crystal & symmetry & functional & total magnetic moment per formula unit [μB] \\
\hline
SbBr4 & Fd-3m & r²SCAN+rVV10 & 0.00 \\